NiPd3Au4 (I4/mmm) / r²SCAN / volume of the conventional unit cell (Z = 2): 252.2 Å³